Compound & Space group & System & experiment & Method & Result \\
\hline
VPtAl & F-43m & - & - & GGA-PBE & volumetric mass density 8.88 g cm⁻³; formation energy with respect to competing phases 194 meV per atom; cohesive energy per atom 5.33 eV/atom; D(EF) 0.02 per eV per atom \\
Zr5Ga3 & P63/mcm & - & - & GGA-PBE & volumetric mass density 6.75 g cm⁻³; formation energy with respect to competing phases 7 meV per atom; cohesive energy per atom 5.37 eV/atom; D(EF) 1.20 per eV per atom \\
Co3MnO6 & R3 & - & - & r²SCAN+U & volumetric mass density 5.78 g cm⁻³ \\
FeF3 (iron(III) fluoride) & Immm & - & FeF3 (R-3c): density 3.52 g/cm³ (293 K) & PBE+U & volumetric mass density 2.32 g cm⁻³ \\
Ag2Be3Te4 & P-4m2 & - & - & r²SCAN & volumetric mass density 5.98 g cm⁻³; formation energy with respect to competing phases 94 meV per atom; cohesive energy per atom 3.16 eV/atom \\
Ba2ScTaSe6 & P-3m1 & - & - & r²SCAN+rVV10 & volumetric mass density 5.92 g cm⁻³; formation energy with respect to competing phases 44 meV per atom; cohesive energy per atom 5.07 eV/atom; D(EF) 0.05 per eV per atom \\
RbCdAs & P63/mmc & - & - & r²SCAN & volumetric mass density 4.67 g cm⁻³; formation energy with respect to competing phases 13 meV per atom; cohesive energy per atom 2.09 eV/atom \\
Na8LiTe & P4/nmm & spin-paired calculation & - & GGA-PBE & volumetric mass density 1.54 g cm⁻³; cohesive energy per atom 1.55 eV/atom; D(EF) 0.35 per eV per atom \\
Zr3Nb2Ge3B & Cmcm & - & - & r²SCAN & volumetric mass density 7.53 g cm⁻³; formation energy with respect to competing phases 114 meV per atom; cohesive energy per atom 6.07 eV/atom; D(EF) 0.36 per eV per atom \\
MnVO3 & P1 & - & - & r²SCAN & volumetric mass density 5.04 g cm⁻³; cohesive energy per atom 5.65 eV/atom \\
Cd2Ga5As5I4 & Imm2 & - & - & r²SCAN+rVV10 & volumetric mass density 5.23 g cm⁻³; formation energy with respect to competing phases 110 meV per atom; cohesive energy per atom 2.87 eV/atom \\
LuCo2Al & Fm-3m & - & - & LDA & volumetric mass density 9.98 g cm⁻³; D(EF) 0.23 per eV per atom \\
Fe2ZrSn & Fm-3m & - & - & GGA-PBE & volumetric mass density 8.80 g cm⁻³; cohesive energy per atom 5.02 eV/atom; D(EF) 0.05 per eV per atom \\
Ba5PtAs3 & P63/mcm & - & - & r²SCAN & volumetric mass density 5.78 g cm⁻³; formation energy with respect to competing phases 118 meV per atom; cohesive energy per atom 3.86 eV/atom; D(EF) 0.61 per eV per atom \\
CsGaO2 & Cmmm & - & - & r²SCAN & volumetric mass density 4.54 g cm⁻³; formation energy with respect to competing phases 31 meV per atom; cohesive energy per atom 4.26 eV/atom \\
Na4CoO4 & P21/c & - & Na4CoO4 (triclinic, P-1): density 2.87 g/cm³ (directly measured, not X-ray density) & r²SCAN & volumetric mass density 2.92 g cm⁻³; formation energy with respect to competing phases 31 meV per atom; cohesive energy per atom 3.75 eV/atom \\
CsRbO & Pnma & - & - & r²SCAN & volumetric mass density 4.08 g cm⁻³; formation energy with respect to competing phases 30 meV per atom; cohesive energy per atom 2.48 eV/atom \\
CsPbAlO4 & I-4 & - & - & GGA-PBE & volumetric mass density 4.74 g cm⁻³; formation energy with respect to competing phases 66 meV per atom; cohesive energy per atom 4.50 eV/atom \\
TiCu4In & F-43m & - & - & r²SCAN & volumetric mass density 8.34 g cm⁻³; formation energy with respect to competing phases 18 meV per atom; cohesive energy per atom 3.86 eV/atom; D(EF) 0.56 per eV per atom \\
CsNa3SiO4 & C2/c & - & - & r²SCAN & volumetric mass density 3.74 g cm⁻³; formation energy with respect to competing phases 19 meV per atom; cohesive energy per atom 4.44 eV/atom \\
SrCu2 & P6/mmm & - & - & GGA-PBE & volumetric mass density 5.26 g cm⁻³; formation energy with respect to competing phases 15 meV per atom; cohesive energy per atom 2.96 eV/atom; D(EF) 0.38 per eV per atom \\
CuI (copper iodide) & Cmme & - & CuI (F-43m): density 5.63 g/cm³ (298 K) & r²SCAN+D4 & volumetric mass density 5.84 g cm⁻³ \\
24R-SiC & R3m & - & SiC (phase not stated): density 3200 kg/m³ (filament), cohesive energy 1230 kJ/mol (298 K, enthalpy of atomization at 25 C) & GGA-PBE & volumetric mass density 3.17 g cm⁻³; formation energy with respect to competing phases -204 meV per atom; cohesive energy per atom 6.41 eV/atom \\
MgMoB4 & P6/mmm & - & - & r²SCAN & volumetric mass density 5.00 g cm⁻³; cohesive energy per atom 5.67 eV/atom; D(EF) 0.16 per eV per atom \\
Zn2Fe9GaO16 & Pm & - & - & r²SCAN+U & volumetric mass density 5.27 g cm⁻³; formation energy with respect to competing phases 21 meV per atom \\
PrMn2As3O12 & P3 & - & - & r²SCAN & volumetric mass density 5.49 g cm⁻³; formation energy with respect to competing phases 31 meV per atom \\
CdSb-type zinc monoantimonide & - & - & density 6.33 g/cm³ (300 K) & r²SCAN+rVV10 & volumetric mass density 6.46 g cm⁻³; formation energy with respect to competing phases -13 meV per atom; cohesive energy per atom 2.29 eV/atom \\
half-Heusler HfPdSn & F-43m & - & - & GGA-PBE & volumetric mass density 10.39 g cm⁻³; formation energy with respect to competing phases -127 meV per atom; cohesive energy per atom 5.13 eV/atom \\
SrHf2Se4 & Cmcm & - & - & r²SCAN+rVV10 & volumetric mass density 7.54 g cm⁻³; formation energy with respect to competing phases 104 meV per atom; cohesive energy per atom 5.37 eV/atom; D(EF) 0.32 per eV per atom \\
Na2Ba4O4(O2) & R3m & - & - & r²SCAN & volumetric mass density 5.18 g cm⁻³; formation energy with respect to competing phases 48 meV per atom; cohesive energy per atom 4.47 eV/atom \\
rock-salt lead telluride & - & +0.75% (001) biaxial strain & unstrained PbTe (altaite, Fm-3m): density 8.16 g/cm³ (293 K) & GGA-PBEsol & volumetric mass density 8.197 g cm⁻³; mean nearest-neighbour distance 3.220 Å; shortest Te nearest-neighbour distance 3.220 Å; longest Te–neighbour distance in the first coordination sphere 3.245 Å; strain component in the direction normal to (001) -0.047 % \\
La2O2Te (lanthanum oxytelluride) & I4/mmm & - & - & r²SCAN & volumetric mass density 6.47 g cm⁻³; formation energy with respect to competing phases -220 meV per atom \\